* cubic KBr (Pm-3m): HSE theoretical E_gap 5.32 eV [expt.: KBr (phase not stated): band gap 7.4 eV (from Wannier series limit, n=1 and 2 lines, optical exciton series)]